Simulation summary

DFT (r2SCAN) gives GaAl5 (P-3m1) an elastic shear modulus of 29.5 GPa, an E-modulus of 79.4 GPa, a Poisson ratio of 0.35, a ρ of 3.52 g/cc, a K of 86.2 GPa and a universal anisotropy index (5G_V/GR + KV/KR − 6) of 0.07.
DFT (r2SCAN) gives triclinic Ta2Te2O11 (#2) an elastic shear modulus of 82 GPa and an E-modulus of 191 GPa.
DFT (r2SCAN) gives Sc3PtZn2 (P-3m1) an elastic shear modulus of 47 GPa and an E-modulus of 122 GPa.
DFT (r2SCAN) predicts that rhombohedral MgScTi2CN3 (#160) has an elastic shear modulus of 163 GPa and an E-modulus of 392 GPa.
DFT (r2SCAN) predicts that Cr2NiIr2 (C2/m) has an elastic shear modulus of 126 GPa, an E-modulus of 317 GPa, a Poisson ratio of 0.26, a ρ of 14 g/cc, a K of 218 GPa and a universal anisotropy index (5G_V/GR + KV/KR − 6) of 0.53.
DFT (r2SCAN) predicts that monoclinic MnPS (#14) has an elastic shear modulus of 83.2 GPa, an E-modulus of 199 GPa, a Poisson ratio of 0.20, a ρ of 4.37 g/cc, a K of 105 GPa and a universal anisotropy index (5G_V/GR + KV/KR − 6) of 0.97.
DFT (r2SCAN) gives MgCu5Au6 (Immm) an elastic shear modulus of 26.5 GPa, an E-modulus of 74.9 GPa, a Poisson ratio of 0.41, a ρ of 14.1 g/cc, a K of 144 GPa and a universal anisotropy index (5G_V/GR + KV/KR − 6) of 10.
DFT (r2SCAN) gives Nd4Ga2O9 (P21/c) an elastic shear modulus of 53.5 GPa, an E-modulus of 140 GPa, a Poisson ratio of 0.31, a ρ of 6.10 g/cc, a K of 124 GPa and a universal anisotropy index (5G_V/GR + KV/KR − 6) of 0.07.